{"compound": "Rb2Mg2H4ClF", "space_group": "I4/mmm", "method": "PBEsol", "total (electronic + ionic) dielectric constant": 12.1}
{"compound": "ZnGa3AsTe4", "space_group": "P1", "method": "r2SCAN", "effective mass of electrons [m0]": 0.13}
{"compound": "4Ha-TaSe2", "system": "(0001) surface, outermost layer Se, subsurface Ta, Se, Se, Ta, Se, Se and Ta", "method": "r²SCAN+rVV10", "mean specific surface energy [J/m²]": 0.19, "cleavage energy Ecl [meV Å⁻²]": 24.1, "mean direction-averaged surface stress (tensile positive) [N/m]": 0.0}
{"compound": "CsAg3S2", "space_group": "C2/m", "method": "r2SCAN", "distance to the convex hull [meV atom⁻¹]": 21, "cohesive energy of the solid [eV/atom]": 3.04, "density [g/cc]": 5.89}
{"compound": "Ca2NiPt3Ge4", "space_group": "P-4m2", "method": "r2SCAN", "unscreened plasma frequency [eV]": 4.62, "root mean square (RMS) electron velocity on the Fermi surface [×10⁵ m/s]": 5.75, "bulk resistivity × electron mean free path [×10⁻¹⁶ Ω m²]": 13.6, "minimum plasma energy ħω_p [eV]": 2.06, "highest plasma frequency ωp in any direction [eV]": 5.47, "figure of merit ρλ along the optimal transport axis [×10⁻¹⁶ Ω m²]": 9.71}
{"compound": "Ca2N2S", "space_group": "C2/c", "system": "at 4 GPa", "method": "r2SCAN", "mean atomic volume [Å³/atom]": 16.5}
{"compound": "Sc2In4Te3S5", "space_group": "Pm", "system": "+0.75% shear strain between [100] and [010]", "method": "rev-vdW-DF2", "theoretical E_gap [eV]": 0.00}
{"compound": "CsTlCeBr6", "space_group": "P-31c", "method": "r²SCAN+rVV10", "average Bader volume per Cs atom [Å³]": 39.8, "average Bader volume per Tl atom [Å³]": 33.3, "average Bader volume per Ce atom [Å³]": 18.8, "average Bader volume per Br atom [Å³]": 43.1}
{"compound": "Rb3Pa2H2O5", "space_group": "I4/mmm", "method": "r2SCAN", "Rb 4p PDOS per atom integrated over occupied states": 5.9, "occupied Rb 4p band center relative to the Fermi level [eV]": -13.05, "Pa 6d PDOS per atom integrated over occupied states": 1.6, "occupied Pa 6d band center relative to the Fermi level [eV]": -5.83, "Pa 5f PDOS per atom integrated over occupied states": 1.7, "occupied Pa 5f band center relative to the Fermi level [eV]": -3.33}
{"compound": "C6I6", "space_group": "P21/c", "method": "r²SCAN+D3(BJ)-ATM", "effective mass of electrons [m0]": 0.64}
{"compound": "Sr2RuPbO6", "space_group": "P4/mmm", "method": "SevenNet-l3i5 (machine-learned potential)", "arithmetic mean of the Voigt and Reuss shear moduli [GPa]": 55.75, "VRH Young's modulus [GPa]": 145.2, "elastic constant C11 [GPa]": 248.0, "elastic constant C12 [GPa]": 69.64, "elastic constant C13 [GPa]": 62.59, "elastic constant C33 [GPa]": 219.0}
{"compound": "SiO2", "space_group": "I-42d", "method": "r2SCAN", "thermal expansion coefficient along the a axis at 300 K [10⁻⁶/K]": 15.1, "linear thermal expansion coefficient αb at 300 K [10⁻⁶/K]": 15.1, "axial thermal expansivity αc at 300 K [10⁻⁶/K]": -7.0, "observed": "SiO2 (low quartz, P3121): linear thermal expansion coefficient = 14 10⁻⁶/K (along c, 273 to 833 K); SiO2 (α-quartz, P3121): linear thermal expansion coefficient = 13.7 10⁻⁶/K (single crystal, in the basal plane, 283 K)"}
{"compound": "Zr2SnSiTe2", "space_group": "P-4m2", "method": "r2SCAN", "product of resistivity and electron mean free path along the least favourable axis [×10⁻¹⁶ Ω m²]": 178}
{"compound": "InAsO4", "space_group": "Pnma", "method": "r2SCAN", "mean atomic volume [Å³/atom]": 13.4}
{"compound": "ZrTaMo4", "space_group": "Cmmm", "method": "PBEsol+DMFT", "maximum PM-phase persistent d-shell moment [μ_B]": 0.075, "maximum instantaneous local moment of a d shell [μ_B]": 1.749, "ratio of the quasiparticle effective mass to the band mass": 1.062}
{"compound": "FrNa2TaSe4", "space_group": "I-42m", "method": "r²SCAN+rVV10", "electron effective mass for density of states calculations [m0]": 1.0, "CB effective density of states at 300 K [per cm³]": 2.7e+19, "CB1–CB2 separation [eV]": 0.17, "effective mass of a hole (m*h) [m0]": 2.1, "hole density-of-states effective mass [m0]": 5.9, "hole effective density of states (Nv) at 300 K [per cm³]": 3.6e+20}